tetragonal Cd1 Mg1 Te2 (P-4m2)
functional: MS0
electron effective mass: 0.15 m_0

amorphous Si58Mg22Na12P8 oxide
functional: r2SCAN with HSE06's shift
remark: a learned potential made the glass
theoretical optical band gap (Tauc): 6.20 eV
n(633 nm): 1.509